DFT results

crystal & symmetry & theory & result \\
\hline
Mn4SnO8 & C2/m & r²SCAN+U & hole effective mass along the b axis 2.8 m₀; effective mass of holes at 10° to the ab-plane normal 3.4 m₀; hole band mass in a direction inclined at 10° to [100] 7.9 m₀ \\
triclinic NaZn(OH)3·3H2O & P-1, No. 2 & r²SCAN+rVV10 & hole band mass in a direction inclined at 21° to [100] 2.7 m₀; effective hole mass 3° away from the [110] direction 6.0 m₀ \\